Simulation summary

Compound & Space group & Functional & ⟨μ_spin(Mn)⟩ including induced moments [μ_B] \\
\hline
trigonal Tl3CaMn2Cl9 & P-3m1, #164 & r2SCAN+U+rVV10 & 5 \\